Computed values

FrAcMnSe3 (space group Cmcm) by r²SCAN+rVV10 → shortest Mn–Se bond length 2.50 Å, shortest Ac–Se bond length 3.09 Å, shortest Fr–Se bond length 3.75 Å
HfNbMn4 intermetallic (space group P-3m1, no. 164) by r2SCAN meta-GGA → magnitude of C_Q(Nb) 23.3 MHz, highest pure quadrupole resonance frequency of niobium 3.87 MHz
amorphous indium-gallium-tellurium (8 at.% In, 5 at.% Ga and 87 at.% Te) by r²SCAN+rVV10 (remark: a learned potential made the glass; its conductivities tend to be high) → Cahill-Watson-Pohl minimum thermal conductivity at T = 300 K 0.24 W m-1 K-1, Cahill minimum lattice thermal conductivity κ_min at high temperature 0.24 W m-1 K-1, longitudinal sound speed c_L 2.24 km/s, transverse speed of sound 1.20 km/s
RhPtZn6 (space group Fmmm) by r2SCAN meta-GGA → ω_p 6.26 eV, √⟨v_F²⟩ 8.08 ×10⁵ m/s, λ × ρ_0 10.7 ×10⁻¹⁶ Ω m², lowest free-carrier plasma energy 5.46 eV, maximum plasma frequency 6.80 eV, ρλ product along the best axis 9.23 ×10⁻¹⁶ Ω m²
potassium nickel rhodium fluoride K2NiRh3F12 (space group R-3m, no. 166) by r²SCAN+U → spin polarization P of the electric current -100 %
silver chromium sulfide AgCrS2 (space group R-3m, no. 166) by r2SCAN meta-GGA → bulk modulus divided by modulus of rigidity 3.59, speed of sound (longitudinal) 4.72 km/s, transverse speed of sound 2.13 km/s, average sound velocity 2.40 km/s, θ_D 265 K, minimum lattice contribution to the thermal conductivity 0.69 W m-1 K-1
rubidium copper chloride Rb3Cu2Cl7 (space group Ccce, no. 68) by r²SCAN+rVV10 shifted to the HSE06 gap → RI (long-wavelength limit) 2.01, electronic part of the relative permittivity (ε_el) 4.04, refractive index n (λ = 589 nm) 2.30, birefringence Δn at long wavelengths 0.139, Δn(589 nm) 0.215, photon energy hν at the 1 per micron onset of direct absorption 2.48 eV
calcium tantalum oxide Ca3Ta2O8 (space group R-3m, no. 166) by DFT (PBEsol) → static dielectric constant 35.6
MgV4AlC2 (space group P-6m2) by r2SCAN meta-GGA → real relative permittivity (n² − k²) at 633 nm 4.2, ε_2 at 633 nm 18
RaSbO2Cl (space group Cmcm, no. 63) by r2SCAN meta-GGA → hole mass parallel to the c-axis 2.3 m0, m_h* along a 2.6 m0, effective mass of holes in the b direction 27 m0
Ag2CuSO3F4 (space group P1, no. 1), start: HSE06 by DFT (HSE06) → HSE06 starting-point band gap for G0W0 3.70 eV
CaSnO3 (space group R-3) by HSE06 hybrid DFT → HSE06 lattice thermal conductivity in the a direction at 300 K from the phonon BTE 13.35 W m-1 K-1, HSE06 phonon thermal conductivity in the b direction at 300 K from Boltzmann transport theory 13.35 W m-1 K-1, κ_L along c at 300 K (HSE06, phonon BTE) 9.14 W m-1 K-1, phonon mean free path at which the normalized cumulative κ_L reaches 0.5 (BTE with HSE06, T = 300 K) 67.1 nm, mean lattice contribution to the thermal conductivity at 300 K with all elements monoisotopic (Boltzmann equation, HSE06) 12.13 W m-1 K-1, HSE06-BTE ratio of four-phonon to total scattering for heat-conducting modes at T = 300 K 3.3 %; vs experiment: CaSnO3 (Pnma): thermal conductivity = 0.0333 W/(cm K) (338.6 K, specimen density 5.08 g/cm3, 0.57% water absorption), thermal conductivity = 0.0327 W/(cm K), or 3.27 W/(m K) (318.7 K, specimen density 5.08 g/cm3, 0.57% water absorption)
TaNbCN (space group Pmm2, no. 25), on the lattice of TaWCN by DFT (PBEsol) → λ 0.383, average distance an electron travels between collisions at 300 K 6.368 nm
yttrium bismuth oxide Y2Bi2O7 (space group Cm, no. 8) by r2SCAN meta-GGA → bulk modulus of elasticity 60.1 GPa
Mg2Sn2As3P (space group C2, no. 5) by r²SCAN+SOC → 600 K conductivity-to-relaxation-time ratio (undoped) 4e-05 ×10¹⁸ per Ω m s, 900 K conductivity-to-relaxation-time ratio (undoped) 0.0034 ×10¹⁸ per Ω m s
lithium nickel manganese oxide Li5Ni3Mn2O10 (space group P-1, no. 2) by HSE06 hybrid DFT → highest Mn on-site moment magnitude within atom-centered spheres 2.62 Bohr magnetons, highest Ni on-site moment magnitude within atom-centered spheres 1.65 Bohr magnetons
InGaP2(112) [zincblende (110)] covered by AgScO2(0001) by r²SCAN+rVV10 with HSE06 band edges → valence band offset E_v(film) − E_v(substrate) -0.54 eV, conduction band offset E_c(film) − E_c(substrate) 1.20 eV
Zr6CN5 (space group P-3m1, no. 164), on the lattice of Ti6CN5 by vdW-DF-cx → electronic DOS in a window of about ±0.4 eV centered on the Fermi energy 0.241 states/eV per atom
beryllium cadmium sulfide BeCd3S4 (space group P-43m, no. 215) by DFT (PBEsol) → V/N 21.6 Å3/atom
strontium tin oxide Sr3Sn2O7 (space group Cmcm, no. 63) by r2SCAN meta-GGA → VB1–VB2 splitting 0.00 eV
Ba(OH)2·H2O(010) slab (space group Pmc21, no. 26), top layer OH, then 2 H, from the bulk band edges by r²SCAN+rVV10 → surface electron affinity (EA) 0.90 eV
lanthanum gold antimonide La3Au2Sb3 (space group P63/mmc, no. 194) by r²SCAN+rVV10 → g(E_F) 0.072 per eV per atom
Ti4HgGaN2 (space group P-6m2) by r2SCAN meta-GGA → g(E_F) 0.45 per eV per atom
manganese aluminum oxide MnAlO3 (space group P-1, no. 2) by r²SCAN+U and HSE06 → highest LO frequency of the IR-active modes 834 1/cm